Q: What does GGA-PBEsol give for Mo4IrRhAl6 intermetallic (space group P-3m1)?
A: The unit cell volume is 172.7 Å³ and the number of atoms in the cell is 12.

Q: What does r²SCAN+U+rVV10 give for K3Fe2Cl9 (space group Cm)?
A: The unit cell volume (Z = 2) is 689.1 Å³ and the volume per atom is 24.61 Å³.

Q: What does EAM (force field) give for TaCu intermetallic (space group P-6m2)?
A: The unit cell volume (2 atoms) is 28.63 Å³.

Q: What does PET-OMAD-S (machine-learned potential) give for Ag4O5Te (space group I4/m)?
A: The unit cell volume (20 atoms) is 272.6 Å³.

Task: estimate the rSCAN result for Ti4PdPt3Sn4 intermetallic (space group P-43m).
Answer: unit cell volume (12 atoms) 236.1 Å³

Task: estimate the GGA-PBEsol result for AuBiTe (space group C2/c) (remark: doubtful: it relaxed to a cell whose proportions differ from the given one's by over 8%).
Answer: unit cell volume (Z = 8) 650.3 Å³

Task: estimate the r²SCAN result for Zr5TaRu6 intermetallic (space group Immm).
Answer: unit cell volume (Z = 2) 408.0 Å³

Task: estimate the r²SCAN result for Ag4FeIr3O32S8 (space group C2/m).
Answer: unit cell volume 1211 Å³ and number of formula units Z 2

Task: estimate the PET-OMat-S (machine-learned potential) result for Ir2Cu2Ag (space group C2/m).
Answer: unit cell volume (Z = 2) 142.2 Å³

Task: estimate the GGA-PBE result for CaCuOS (space group Pmmm).
Answer: unit cell volume 67.13 Å³ and number of atoms in the cell 4

Q: What does r²SCAN give for PaGe2 (space group Cmcm)?
A: The unit cell volume (Z = 4) is 255.8 Å³ and the volume per atom is 21.32 Å³.

Task: estimate the r²SCAN result for calcium lead magnesium oxide (CaPbMgO4) (space group Imma).
Answer: unit cell volume (Z = 4) 389.2 Å³ and volume per atom 13.90 Å³

Q: What does r²SCAN give for CNRuW (space group P6_3mc)?
A: The unit cell volume (8 atoms) is 84.32 Å³.

Q: What does MACE-MPA-0 (machine-learned potential) give for CoPtPdNi (space group Pmmm)?
A: The unit cell volume (4 atoms) is 53.77 Å³.

Q: What does DFT-LDA give for lithium iodide (LiI) (space group P-3m1)?
A: The unit cell volume (4 atoms) is 118.9 Å³.

Task: estimate the GGA-PBEsol result for NbRhSi (space group F-43m).
Answer: unit cell volume 199.5 Å³ and number of formula units Z 4

Task: estimate the GGA-PBEsol result for SSeZn2 (space group R3m).
Answer: unit cell volume (hexagonal axes) 248.3 Å³ and number of formula units Z 3

Task: estimate the MACE-MPA-0 (machine-learned potential) result for FePd intermetallic (space group R-3m).
Answer: unit cell volume (hexagonal axes, 6 atoms) 84.51 Å³

Q: What does rev-vdW-DF2 give for I4Sn2Te3 (space group P-3m1)?
A: The unit cell volume (9 atoms) is 343.9 Å³.

Task: estimate the r²SCAN result for La5N9Si3 (space group Cmce).
Answer: unit cell volume (Z = 8) 1957 Å³ and volume per atom 14.39 Å³

Q: What does r²SCAN+rVV10 give for ClGaO (space group Pmmn)?
A: The unit cell volume (Z = 2) is 95.16 Å³.

Task: estimate the DFT-LDA result for α-Co (space group P6_3/mmc).
Answer: unit cell volume (2 atoms) 20.00 Å³

Q: What does MACE-MPA-0 (machine-learned potential) give for La2Y2PtCu3 (space group Pmm2)?
A: The unit cell volume (Z = 1) is 189.3 Å³.

Task: estimate the Tersoff (force field) result for CSi3 (space group P3m1).
Answer: unit cell volume (Z = 1) 57.82 Å³

Task: estimate the GGA-PBEsol result for SSe2TeZn4 (space group Pm).
Answer: unit cell volume 366.7 Å³, number of formula units Z 2 and volume per atom 22.92 Å³

Task: estimate the AM05 result for sodium aluminum fluoride (Na5Al3F14) (space group P4/mnc).
Answer: unit cell volume 531.1 Å³ and number of formula units Z 2

Q: What does r²SCAN give for holmium osmium telluride (Ho5Os2Te2) (space group Cmcm)?
A: The unit cell volume (36 atoms) is 995.4 Å³ and the volume per atom is 27.65 Å³.

Task: estimate the SevenNet-l3i5 (machine-learned potential) result for AgF6Sb (space group Fm-3m).
Answer: unit cell volume (Z = 4) 679.3 Å³ and volume per atom 21.23 Å³

Task: estimate the HISS result for B2 AlFe (remark: doubtful: this method may have relaxed the cell to another structure than the given one).
Answer: unit cell volume (2 atoms) 26.70 Å³

Q: What does r²SCAN+SOC give for GeSiSn2 (space group P-4m2)?
A: The unit cell volume is 112.1 Å³ and the number of atoms in the cell is 4.

Q: What does EAM (force field) give for NiPt intermetallic (space group P-6m2)?
A: The unit cell volume is 25.03 Å³ and the number of atoms in the cell is 2.

Task: estimate the HSE result for La2Rh4ZnIn5 intermetallic (space group Cmmm).
Answer: unit cell volume (24 atoms) 503.9 Å³